C13H20Cl2N2Ru (Cc) was studied in r²SCAN+rVV10, where its me*[001] equals 2.6 m0 and its electron effective mass along [010] equals 6.8 m0. Within HSE06, sodalite-type Li4Be3(PO4)3Br is found to have a computed VBM–CBM gap of 7.5 eV. Within r2SCAN, Y5NpN6 (C2/m) is found to have a DOS at the Fermi level (SOC included) of 0.18 per eV per atom. Within r²SCAN+U, orthorhombic VPO4 (Cmcm) is found to have a u_rms(V) along a at 298 K of 0.067 Å, a V rms displacement from equilibrium along b, ⟨u_b²⟩^(1/2), at 298 K of 0.062 Å, an rms vibrational amplitude of vanadium in the c direction at 298 K of 0.059 Å, a u_rms(P) along a at 298 K of 0.056 Å, a P rms displacement from equilibrium along b, ⟨u_b²⟩^(1/2), at 298 K of 0.056 Å and an rms vibrational amplitude of phosphorus in the c direction at 298 K of 0.066 Å. Within r²SCAN+U, Na2NiMnO4 (P2/m) is found to have a Bader volume averaged over Na sites of 7.5 Å^3, a Bader volume averaged over Ni sites of 8.9 Å^3, a Bader volume averaged over Mn sites of 6.9 Å^3 and a Bader volume averaged over O sites of 12.4 Å^3. Sc2SiTe (I41/amd) was studied in r2SCAN, where its ρ_calc equals 4.39 g cm⁻³, its decomposition energy ΔEd (compound minus competing phases) equals 102 meV atom⁻¹, its cohesive energy equals 4.76 eV per atom and its DOS at the Fermi level equals 0.15 per eV per atom. VPdCu (P4/nmm) was studied in r2SCAN, where its absolute value of the nuclear quadrupole coupling constant of palladium equals 119 MHz, its maximum palladium nuclear quadrupole resonance (NQR) frequency equals 35.8 MHz and its principal component of the electric field gradient at the copper site equals -0.03 ×10²¹ V/m². Within r²SCAN+rVV10 with HSE06 band edges, As on Se's site in Bi4(P2Se6)3 (P-1) (site 2i at 0.39 0.83 0.93, in the growth that favours it most) is found to have a defect formation energy E^f for a mid-gap Fermi level of 0.97 eV.